Formula	Space group	Functional	Result
IrCsS2	P6_3/mmc, no. 194	PBEsol	E_f -0.75 eV/atom
AlTa	Cmcm, no. 63	r²SCAN	CIE L* 78; CIELAB a* (+ red, − green) 2; colour coordinate b* 6; C* (CIELAB color) 6
PdRhLa3	P-1, no. 2	r²SCAN	Vzz at the Rh nucleus -17.6 ×10²¹ V/m²; asymmetry parameter η of the Rh EFG tensor 0.58; Vzz at the Pd nucleus 10.9 ×10²¹ V/m²; asymmetry parameter η of the Pd EFG tensor 0.79; abs(CQ) for Pd 174 MHz; maximum palladium nuclear quadrupole resonance (NQR) frequency 47.5 MHz
Mg3TeO6 (magnesium orthotellurate)	R-3, no. 148	DD-r²SCANH with spin-orbit coupling	offset of the lowest direct gap above the band gap computed with DD-r²SCANH 0.22 eV